Computed values

r²SCAN run on Zr₅ScP₆ in C2/m, no. 12 finished: perceptual lightness L* = 66, CIE a* = 0.00, CIELAB yellow-blue coordinate b* = -4, C* = 4
r²SCAN run on Zr3Ru4Zn in R-3m finished: perceptual lightness L* = 76, CIE a* = 0.00, CIELAB yellow-blue coordinate b* = -2, C* = 2
r²SCAN run on Ti2V3Mn in R-3m finished: perceptual lightness L* = 83, CIE a* = 1, CIELAB yellow-blue coordinate b* = 3, C* = 3
r²SCAN run on Pt₃Mg₂Sb in R3̄m, no. 166 finished: perceptual lightness L* = 84, CIE a* = 0.00, CIELAB yellow-blue coordinate b* = 11, C* = 11
r²SCAN run on Sc₈As₃Te₄Se in R3̄m, no. 166 finished: perceptual lightness L* = 61, CIE a* = 0.00, CIELAB yellow-blue coordinate b* = 1, C* = 1
r²SCAN run on Cu₃Sr₂As₄ in P4̄m2, no. 115 finished: perceptual lightness L* = 71, CIE a* = 1, CIELAB yellow-blue coordinate b* = 1, C* = 1
r²SCAN run on RhYSi in Pnma, no. 62 finished: perceptual lightness L* = 73, CIE a* = -3, CIELAB yellow-blue coordinate b* = 2, C* = 3
r²SCAN run on IrRhRuTa in Pmmm, no. 47 finished: perceptual lightness L* = 81, CIE a* = -1, CIELAB yellow-blue coordinate b* = -4, C* = 4
r²SCAN run on AuYSi₃ in P2/m, no. 10 finished: perceptual lightness L* = 77, CIE a* = 1, CIELAB yellow-blue coordinate b* = 0.00, C* = 1
r²SCAN run on Ag₆GeO₈Se in I4₁/amd, no. 141 finished: perceptual lightness L* = 52, CIE a* = -1, CIELAB yellow-blue coordinate b* = -1, C* = 1
r²SCAN run on Mo3C2 in R-3c finished: perceptual lightness L* = 81, CIE a* = -1, CIELAB yellow-blue coordinate b* = 3, C* = 3
r²SCAN run on Al₃Ir₂Ba in Cmcm, no. 63 finished: perceptual lightness L* = 73, CIE a* = 4, CIELAB yellow-blue coordinate b* = 1, C* = 4
r²SCAN run on La3MgGa2 in P-3m1 finished: perceptual lightness L* = 83, CIE a* = -2, CIELAB yellow-blue coordinate b* = 1, C* = 2
r²SCAN run on RhSrSi₂ in R3̄m, no. 166 finished: perceptual lightness L* = 68, CIE a* = 1, CIELAB yellow-blue coordinate b* = 3, C* = 4
r²SCAN run on Zn₅Au₄Ag₂ in P2/m, no. 10 finished: perceptual lightness L* = 90, CIE a* = -1, CIELAB yellow-blue coordinate b* = 4, C* = 4
r²SCAN run on BiSn₈ in I4/mmm, no. 139 finished: perceptual lightness L* = 94, CIE a* = 2, CIELAB yellow-blue coordinate b* = 0.00, C* = 2
r²SCAN run on Ni₁₂GeB₅ in Immm, no. 71 finished: perceptual lightness L* = 81, CIE a* = -1, CIELAB yellow-blue coordinate b* = 4, C* = 4
r²SCAN run on BaNi2Si2 in P4/nmm finished: perceptual lightness L* = 76, CIE a* = -2, CIELAB yellow-blue coordinate b* = 7, C* = 8
r²SCAN run on SnPd₂Sb in Pbcm, no. 57 finished: perceptual lightness L* = 85, CIE a* = -2, CIELAB yellow-blue coordinate b* = 9, C* = 9
r²SCAN run on Ag₂CuPd₆ in C2/m, no. 12 finished: perceptual lightness L* = 83, CIE a* = 1, CIELAB yellow-blue coordinate b* = 4, C* = 4
r²SCAN run on Pt₂TbGe₂ in P4/nmm, no. 129 finished: perceptual lightness L* = 74, CIE a* = 9, CIELAB yellow-blue coordinate b* = 9, C* = 13
r²SCAN run on CaIrAl6 in P4/mmm finished: perceptual lightness L* = 75, CIE a* = -3, CIELAB yellow-blue coordinate b* = -2, C* = 4
r²SCAN run on Li2AgSn2 in I41/amd finished: perceptual lightness L* = 65, CIE a* = 7, CIELAB yellow-blue coordinate b* = -11, C* = 14
r²SCAN run on CuCaBaGe₂Si in Fmmm, no. 69 finished: perceptual lightness L* = 72, CIE a* = -1, CIELAB yellow-blue coordinate b* = 0.00, C* = 1